Computed values

Q: What does r²SCAN give for Ga₄AuSr (space group Cmcm)?
A: The hull distance is 112 meV atom⁻¹, the E_coh is 3.15 eV per atom, the density of states at the Fermi level is 0.24 per eV per atom, the unrenormalised electronic heat capacity coefficient is 3.36 mJ/(mol K²), the mass density is 7.67 g/cm^3 and the formation energy with SOC is -0.402 eV per atom.

Q: What does r²SCAN give for BeCo₂ (space group I4/mmm)?
A: The hull distance is 12 meV atom⁻¹, the E_coh is 4.52 eV per atom, the density of states at the Fermi level is 0.49 per eV per atom, the unrenormalised electronic heat capacity coefficient is 3.51 mJ/(mol K²) and the mass density is 7.48 g/cm^3.

Q: What does r²SCAN+rVV10 give for Au₂AgTl₃Cl₉ (space group P3̄m1)?
A: The hull distance is 34 meV atom⁻¹, the E_coh is 2.79 eV per atom, the density of states at the Fermi level is 0.14 per eV per atom, the unrenormalised electronic heat capacity coefficient is 5.1 mJ/(mol K²), the mass density is 6.25 g/cm^3 and the formation energy with SOC is -0.770 eV per atom.

Q: What does r²SCAN+rVV10 give for AuBi₃Se₂ (space group P3̄m1)?
A: The hull distance is 43 meV atom⁻¹, the E_coh is 3.01 eV per atom, the density of states at the Fermi level is 0.40 per eV per atom, the unrenormalised electronic heat capacity coefficient is 5.70 mJ/(mol K²), the mass density is 9.79 g/cm^3 and the formation energy with SOC is -0.144 eV per atom.

Q: What does r²SCAN give for In₃PtCa (space group I4mm)?
A: The hull distance is 93 meV atom⁻¹, the E_coh is 3.59 eV per atom, the density of states at the Fermi level is 0.47 per eV per atom, the unrenormalised electronic heat capacity coefficient is 5.55 mJ/(mol K²), the mass density is 7.86 g/cm^3 and the formation energy with SOC is -0.585 eV per atom.

Q: What does r²SCAN give for Ga₂Zn₆La (space group P4/mmm)?
A: The hull distance is 63 meV atom⁻¹, the E_coh is 2.34 eV per atom, the density of states at the Fermi level is 0.24 per eV per atom, the unrenormalised electronic heat capacity coefficient is 5.13 mJ/(mol K²) and the mass density is 7.22 g/cm^3.

Task: estimate the r²SCAN result for BaCa2Zn (space group P4/mmm).
Answer: hull distance 45 meV atom⁻¹, E_coh 2.00 eV per atom, density of states at the Fermi level 0.68 per eV per atom, unrenormalised electronic heat capacity coefficient 6.40 mJ/(mol K²) and mass density 3.13 g/cm^3

Task: estimate the r²SCAN result for GaZn₁₂Au₆ (space group R3̄).
Answer: hull distance 47 meV atom⁻¹, E_coh 2.31 eV per atom, density of states at the Fermi level 0.23 per eV per atom, unrenormalised electronic heat capacity coefficient 10.3 mJ/(mol K²), mass density 11.12 g/cm^3 and formation energy with SOC -0.163 eV per atom

Task: estimate the r²SCAN result for Ca2Pd4CuSb3 (space group P-4m2).
Answer: hull distance 51 meV atom⁻¹, E_coh 3.91 eV per atom, density of states at the Fermi level 0.44 per eV per atom, unrenormalised electronic heat capacity coefficient 10.4 mJ/(mol K²), mass density 7.34 g/cm^3 and formation energy with SOC -0.695 eV per atom

Q: What does r²SCAN give for AlPtFe₂ (space group F4̄3m)?
A: The hull distance is 75 meV atom⁻¹, the E_coh is 5.13 eV per atom, the density of states at the Fermi level is 0.47 per eV per atom, the unrenormalised electronic heat capacity coefficient is 4.40 mJ/(mol K²), the mass density is 10.59 g/cm^3 and the formation energy with SOC is -0.474 eV per atom.

Q: What does r²SCAN+U give for Cr₇NiO₁₂ (space group R3c)?
A: The hull distance is 23 meV atom⁻¹, the density of states at the Fermi level is 0.26 per eV per atom, the unrenormalised electronic heat capacity coefficient is 12.2 mJ/(mol K²) and the mass density is 5.28 g/cm^3.

Task: estimate the r²SCAN result for Ni3Cu3Zn2B (space group P-62m).
Answer: hull distance 50 meV atom⁻¹, E_coh 4.00 eV per atom, density of states at the Fermi level 0.39 per eV per atom, unrenormalised electronic heat capacity coefficient 8.37 mJ/(mol K²) and mass density 8.65 g/cm^3

Q: What does r²SCAN give for LaScPt2Ge2 (space group P-3m1)?
A: The hull distance is 0.0 meV atom⁻¹, the E_coh is 5.71 eV per atom, the density of states at the Fermi level is 0.32 per eV per atom, the unrenormalised electronic heat capacity coefficient is 4.56 mJ/(mol K²), the mass density is 10 g/cm^3 and the formation energy with SOC is -1.185 eV per atom.

Q: What does r²SCAN give for Ta₅GeSi₂ (space group I4/mcm)?
A: The hull distance is 0.0 meV atom⁻¹, the E_coh is 7.23 eV per atom, the density of states at the Fermi level is 0.35 per eV per atom, the unrenormalised electronic heat capacity coefficient is 6.64 mJ/(mol K²), the mass density is 13.41 g/cm^3 and the formation energy with SOC is -0.616 eV per atom.

Q: What does r²SCAN+rVV10 give for 1T-HfTe₂?
A: The hull distance is 0.0 meV atom⁻¹, the E_coh is 4.88 eV per atom, the density of states at the Fermi level is 0.12 per eV per atom, the unrenormalised electronic heat capacity coefficient is 0.87 mJ/(mol K²), the mass density is 7.78 g/cm^3 and the formation energy with SOC is -0.977 eV per atom.

Q: What does r²SCAN+rVV10 give for Zr₂GaTe₄ (space group C2/m)?
A: The hull distance is 108 meV atom⁻¹, the E_coh is 4.39 eV per atom, the density of states at the Fermi level is 0.39 per eV per atom, the unrenormalised electronic heat capacity coefficient is 6.37 mJ/(mol K²), the mass density is 5.91 g/cm^3 and the formation energy with SOC is -0.810 eV per atom.

Task: estimate the r²SCAN result for VMnGa2 (space group P4/mmm).
Answer: hull distance 54 meV atom⁻¹, E_coh 3.64 eV per atom, density of states at the Fermi level 0.35 per eV per atom, unrenormalised electronic heat capacity coefficient 3.32 mJ/(mol K²) and mass density 7.36 g/cm^3

Task: estimate the r²SCAN result for Sc6Ga2N (space group Fm-3m).
Answer: hull distance 67 meV atom⁻¹, E_coh 4.68 eV per atom, density of states at the Fermi level 0.88 per eV per atom, unrenormalised electronic heat capacity coefficient 18.72 mJ/(mol K²) and mass density 4.16 g/cm^3

Q: What does r²SCAN give for Sc₆SiTe₂ (space group Pnma)?
A: The hull distance is 0.0 meV atom⁻¹, the E_coh is 4.58 eV per atom, the density of states at the Fermi level is 0.58 per eV per atom, the unrenormalised electronic heat capacity coefficient is 12.33 mJ/(mol K²), the mass density is 4.47 g/cm^3 and the formation energy with SOC is -0.869 eV per atom.

Q: What does r²SCAN give for Sc4Pd2AgAu (space group R-3m)?
A: The hull distance is 23 meV atom⁻¹, the E_coh is 4.55 eV per atom, the density of states at the Fermi level is 0.73 per eV per atom, the unrenormalised electronic heat capacity coefficient is 13.68 mJ/(mol K²), the mass density is 7.73 g/cm^3 and the formation energy with SOC is -0.740 eV per atom.

Q: What does r²SCAN give for SnMg₂YN (space group P4/mmm)?
A: The hull distance is 46 meV atom⁻¹, the E_coh is 4.01 eV per atom, the density of states at the Fermi level is 0.04 per eV per atom, the unrenormalised electronic heat capacity coefficient is 0.50 mJ/(mol K²), the mass density is 4.85 g/cm^3 and the formation energy with SOC is -0.896 eV per atom.

Q: What does r²SCAN give for Mg2In3Ga (space group Pmm2)?
A: The hull distance is 73 meV atom⁻¹, the E_coh is 2.30 eV per atom, the density of states at the Fermi level is 0.42 per eV per atom, the unrenormalised electronic heat capacity coefficient is 5.88 mJ/(mol K²) and the mass density is 5.57 g/cm^3.

Task: estimate the r²SCAN result for filled beta-manganese Co₂Mo₃N.
Answer: hull distance 35 meV atom⁻¹, E_coh 5.34 eV per atom, density of states at the Fermi level 0.73 per eV per atom, unrenormalised electronic heat capacity coefficient 10.32 mJ/(mol K²) and mass density 9.54 g/cm^3

Q: What does r²SCAN give for GaAlSn (space group F-43m)?
A: The hull distance is 139 meV atom⁻¹, the E_coh is 3.09 eV per atom, the density of states at the Fermi level is 0.12 per eV per atom, the unrenormalised electronic heat capacity coefficient is 0.87 mJ/(mol K²), the mass density is 5.16 g/cm^3 and the formation energy with SOC is 0.141 eV per atom.